Computed values

Within GGA-PBEsol, Co2Au3In2Bi (Pmm2, No. 25) is found to have a density of states within about 0.2 eV of the Fermi level of 0.873 states/eV per atom, a spin polarisation near the Fermi level of -56.65 % and a largest spin moment on one atom of 1.473 μB.
Ta3NbW4 (P4/mmm) was studied in vdW-DF3-opt1, where its density of states within about 0.2 eV of the Fermi level equals 0.681 states/eV per atom.
AuH (P63mc, No. 186) was studied in r²SCAN (remark: doubtful), where its density of states within about 0.2 eV of the Fermi level equals 0.062 states/eV per atom.
EuSrTi2O6 (I-42m, No. 121) (at 2 GPa) was studied in GGA-PBEsol, where its density of states within about 0.2 eV of the Fermi level equals 1.054 states/eV per atom, its spin polarisation near the Fermi level equals 86.81 % and its largest spin moment on one atom equals 6.428 μB.